formula, symmetry, functional, result
CsRbLi2Si4, Imma, DFT (r2SCAN), unit cell volume 948.2 Å³; number of formula units Z 4
monoclinic I₂Br, C2, rVV10, unit cell volume (12 atoms) 473.1 Å³; volume per atom 39.42 Å³
tetragonal Ni₅CoFe₂, P4/mmm, PET-OMat-S (machine-learned potential), unit cell volume (Z = 1) 87.95 Å³
LiCoSbO4, P31m, r2SCAN+U, unit cell volume 256.8 Å³; number of formula units Z 3